Calculated properties

- cubic barium fluoride, -2% biaxial strain in the (111) plane: PET-OMat-S (machine-learned potential) energy relative to the unstrained cell 4.948 meV/atom, mean in-plane stress, positive in tension -1.986 GPa